1. thallium barium uranium sulfide TlBa3US6 (space group #167): r²SCAN+rVV10 magnetic moment per atom 0.00 μB/atom
2. LaPuN2I (space group P21/m): DFT (r2SCAN) magnetic moment per atom 0.00 μB/atom
3. AlSiAsO5 (space group #15): DFT (r2SCAN) magnetic moment per atom 0.00 μB/atom
4. Ir-Rh-Co compound Ir8Rh2Co (space group #12), (001)-oriented surface, 5.8-Å-thick slab: DFT (PBEsol) magnetic moment per atom 0.00 μB/atom
5. Pd4Cu (space group I4/mmm): DFT (r2SCAN) magnetic moment per atom 0.21 μB/atom
6. Sr2CrNbO6 (space group C2/m), at 6 GPa: WC (remark: not the ground state) magnetic moment per atom 0.30 μB/atom
7. K5TcO4Cl2 (space group #38): DFT (r2SCAN) magnetic moment per atom 0.00 μB/atom
8. cesium nickel oxide CsNiO2 (space group #1): r²SCAN+U magnetic moment per atom 0.05 μB/atom
9. chromium hafnium nitride CrHfN2 (space group #166): DFT (r2SCAN) magnetic moment per atom 0.52 μB/atom
10. cesium iron gallium fluoride CsFeGaF6 (space group #149), (11-20)-oriented surface, 10.8-Å-thick slab: DFT (LDA) magnetic moment per atom 0.44 μB/atom
11. strontium titanium niobium oxide Sr3TiNb4O15 (space group #7): r²SCAN+rVV10 magnetic moment per atom 0.00 μB/atom
12. Zr-Ti-Ga compound Zr3Ti2Ga3 (space group #193): r²SCAN+rVV10 (remark: the magnetic order is undecided) magnetic moment per atom 0.22 μB/atom
13. La-Mn-Al-Sn compound La3MnAl3Sn2 (space group #189): DFT (r2SCAN) magnetic moment per atom 0.00 μB/atom
14. mercury zirconium nitride Hg4Zr8N7 (space group #164): DFT (r2SCAN) magnetic moment per atom 0.00 μB/atom
15. Cs2RhF4Cl2 (space group I4/mmm), (100) surface, 13.8 Å film: BEEF-vdW magnetic moment per atom 0.11 μB/atom
16. MgCN2 (space group I-42d): DFT (r2SCAN) magnetic moment per atom 0.00 μB/atom